Simulation summary

r2SCAN, harmonic run on Zr35Ti36IrAl36 (R-3m, #166), element: Ir finished: r2SCAN ZPE = 38.4 meV/atom, vibrational contribution to the entropy at 298 K using the r²SCAN functional = 3089 J/(mol K), r2SCAN Ir-projected mean phonon frequency ⟨ω⟩ = 50 cm⁻¹, mean force constant of Ir (r2SCAN) = 41 N/m, square root of the one-axis MSD of iridium atoms at 0 K calculated with the r²SCAN functional = 0.0474 Å, square root of the one-axis MSD of iridium atoms at 298 K calculated with the r²SCAN functional = 0.167 Å